{"compound": "Zr5Ru4Pd", "space_group": "P4/mmm", "method": "DFT (r2SCAN)", "reflection dip wavelength λ_dip [nm]": 450, "reflectivity at the bottom of the spectral dip [%]": 45}
{"compound": "MAB phase Mo2AlB2", "space_group": "Cmmm", "method": "DFT (r2SCAN)", "reflection dip wavelength λ_dip [nm]": 600, "reflectivity at the bottom of the spectral dip [%]": 42}
{"compound": "Ca3Zn3Al8", "space_group": "Immm", "method": "DFT (r2SCAN)", "reflection dip wavelength λ_dip [nm]": 700, "reflectivity at the bottom of the spectral dip [%]": 59}
{"compound": "Mg3Pd4Sn", "space_group": "I4/mmm", "method": "DFT (r2SCAN)", "reflection dip wavelength λ_dip [nm]": 460, "reflectivity at the bottom of the spectral dip [%]": 32}
{"compound": "HfRu2Zn", "space_group": "P4/mmm", "method": "DFT (r2SCAN)", "reflection dip wavelength λ_dip [nm]": 560, "reflectivity at the bottom of the spectral dip [%]": 43}
{"compound": "TiTaC2", "space_group": "R-3m", "method": "DFT (r2SCAN)", "reflection dip wavelength λ_dip [nm]": 600, "reflectivity at the bottom of the spectral dip [%]": 30}
{"compound": "Ca2Pt3AlSi4", "space_group": "P-4m2", "method": "DFT (r2SCAN)", "reflection dip wavelength λ_dip [nm]": 440, "reflectivity at the bottom of the spectral dip [%]": 33}
{"compound": "Ti2CTe2", "space_group": "P-3m1", "method": "r2SCAN+rVV10", "reflection dip wavelength λ_dip [nm]": 690, "reflectivity at the bottom of the spectral dip [%]": 40}
{"compound": "Sc2PtZn16", "space_group": "R3m", "method": "DFT (r2SCAN)", "reflection dip wavelength λ_dip [nm]": 500, "reflectivity at the bottom of the spectral dip [%]": 52}
{"compound": "BaIr", "space_group": "P6_3/mmc", "method": "r2SCAN+rVV10", "reflection dip wavelength λ_dip [nm]": 580, "reflectivity at the bottom of the spectral dip [%]": 36}
{"compound": "Ag4Ga2Al3", "space_group": "P3m1", "method": "DFT (r2SCAN)", "reflection dip wavelength λ_dip [nm]": 440, "reflectivity at the bottom of the spectral dip [%]": 78}
{"compound": "ordered ZrZnIn0.5Ga0.5", "space_group": "P-6m2", "method": "DFT (r2SCAN)", "reflection dip wavelength λ_dip [nm]": 480, "reflectivity at the bottom of the spectral dip [%]": 43}
{"compound": "SrNiPdGe2", "space_group": "I-4m2", "method": "DFT (r2SCAN)", "reflection dip wavelength λ_dip [nm]": 570, "reflectivity at the bottom of the spectral dip [%]": 36}
{"compound": "Y3AgAu2", "space_group": "P4/mmm", "method": "DFT (r2SCAN)", "reflection dip wavelength λ_dip [nm]": 440, "reflectivity at the bottom of the spectral dip [%]": 28}
{"compound": "Sc6Rh5Au", "space_group": "Cmmm", "method": "DFT (r2SCAN)", "reflection dip wavelength λ_dip [nm]": 430, "reflectivity at the bottom of the spectral dip [%]": 29}
{"compound": "MnNiRhAl", "space_group": "F-43m", "method": "DFT (r2SCAN)", "reflection dip wavelength λ_dip [nm]": 450, "reflectivity at the bottom of the spectral dip [%]": 39}
{"compound": "half-Heusler MgPtSb", "method": "DFT (r2SCAN)", "reflection dip wavelength λ_dip [nm]": 540, "reflectivity at the bottom of the spectral dip [%]": 14}
{"compound": "TaCoCuAl", "space_group": "F-43m", "method": "DFT (r2SCAN)", "reflection dip wavelength λ_dip [nm]": 410, "reflectivity at the bottom of the spectral dip [%]": 45}
{"compound": "BiAlS", "space_group": "C2/m", "method": "r2SCAN+rVV10", "reflection dip wavelength λ_dip [nm]": 430, "reflectivity at the bottom of the spectral dip [%]": 27}
{"compound": "Ba2Zn3GaAl4", "space_group": "P-4m2", "method": "DFT (r2SCAN)", "reflection dip wavelength λ_dip [nm]": 530, "reflectivity at the bottom of the spectral dip [%]": 53}
{"compound": "ordered SnTa0.5Nb0.5S2", "space_group": "P-6m2", "method": "DFT (r2SCAN)", "reflection dip wavelength λ_dip [nm]": 490, "reflectivity at the bottom of the spectral dip [%]": 36}
{"compound": "Y4ZrCu5", "space_group": "P4/mmm", "method": "DFT (r2SCAN)", "reflection dip wavelength λ_dip [nm]": 410, "reflectivity at the bottom of the spectral dip [%]": 32}
{"compound": "BaRuSi", "space_group": "Cmcm", "method": "r2SCAN+rVV10", "reflection dip wavelength λ_dip [nm]": 720, "reflectivity at the bottom of the spectral dip [%]": 29}
{"compound": "RuSn6Bi2", "space_group": "P-62m", "method": "r2SCAN+rVV10", "reflection dip wavelength λ_dip [nm]": 500, "reflectivity at the bottom of the spectral dip [%]": 64}